Computed values

* orthorhombic InScTe3 (Cmc2_1, No. 36): rev-vdW-DF2 monolayer ionization potential 5.262 eV, isolated-layer net areal moment density m/A 0 μB per nm², computed difference between the minimum direct gap and the fundamental band gap of the freestanding monolayer 0.20 eV, computed Eg(monolayer) − Eg(bulk) 0.07 eV